Calculated properties

## Cd₂SeTe [#115]
PBE+SOC results
unit cell volume: 130.0 Å³
number of atoms in the cell: 4
volume per atom: 32.49 Å³